With PBEsol, we obtain for Sr2Ca2SbBiO in I4mm (remark: without LO-TO splitting) a highest zone-center phonon of 287 cm⁻¹.
Calculations on NaCa2ScTe4 in P2/m with r2SCAN+rVV10 yield an electrons per atom (filled shells, Sc 3d) of 1.6, a band centre from the valence band top (filled shells, Sc 3d) of -2.29 eV, an electrons per atom (filled shells, Te 5s) of 1.8, a band centre from the valence band top (filled shells, Te 5s) of -10.48 eV, an electrons per atom (filled shells, Te 5p) of 5.1 and a band centre from the valence band top (filled shells, Te 5p) of -2.03 eV.
Calculations on Li3TiV2O6 in P-1 with HSE06 yield a calculated least direct gap of 1.04 eV.
Calculations on a N vacancy defect in calcium magnesium nitride in P-3m1 (growth conditions giving the lowest defect formation energy) with r2SCAN with HSE06 band edges yield a formation energy with Fermi level at valence band top (charge +3) of -1.73 eV, a formation energy with Fermi level at valence band top (charge +2) of -1.64 eV, a formation energy with Fermi level at valence band top (charge +1) of -0.74 eV, a formation energy with Fermi level at valence band top (charge 0) of 2.46 eV and a formation energy with Fermi level at valence band top (charge -1) of 6.13 eV.
With r2SCAN, we obtain for Sc2CoRu5B2 in P4/mbm a states at the Fermi level per eV per atom of its element (Sc 3d) of 0.29, a states at the Fermi level per eV per atom of its element (Co 3d) of 0.44, a states at the Fermi level per eV per atom of its element (Ru 4d) of 0.98 and a states at the Fermi level per eV per atom of its element (B 2p) of 0.21.
With r2SCAN+U, we obtain for manganous pyrophosphate in P21/c a gap slope with pressure of 11.6 meV/GPa, a calculated gap slope with log volume of -1.34 eV, a calculated least direct gap slope with log volume of -1.36 eV, a log moment slope with log volume of 0.02 and a hydrostatic bulk modulus of 115 GPa.
Calculations on L12 NiPt3 with LDA yield a lowest optical phonon at the zone centre (negative if imaginary) of 125.4 cm⁻¹.
With r2SCAN, we obtain for the W 4f core level of WP2 in Cmc21 (reference: tungsten, in space group 229) a binding energy from the Fermi level of 31.40 eV, a binding energy shift of 0.00 eV, an initial state part of the shift of 0.03 eV and a screening part of the shift of -0.03 eV.